Simulation summary

1. LaY$_3$Te$_6$ (P2$_1$/m): DFT-HSE06 calculated minimum direct band gap 0.82 eV, calculated electronic band gap E$_g$ with SOC included 0.63 eV, calculated direct band gap with SOC 0.63 eV
2. SmTb(PO$_4$)$_2$ (I$\bar{4}$m2): DFT-r2SCAN effective mass of conduction electrons within the a–b plane 1.7 m₀, m$_e$*[001] 1.9 m₀
3. Ti2InC (P63/mmc): HSEsol ΔE$_f$ -0.84 eV per atom
4. ZrPd$_5$Pt$_6$ (Immm): DFT-r2SCAN number of electrons in occupied 4d states per Zr atom 2.8, centre of gravity of the occupied Zr 4d states with respect to the Fermi energy -3.48 eV, number of electrons in occupied 4d states per Pd atom 9.3, centre of gravity of the occupied Pd 4d states with respect to the Fermi energy -2.74 eV, number of electrons in occupied 5d states per Pt atom 9.0, centre of gravity of the occupied Pt 5d states with respect to the Fermi energy -3.15 eV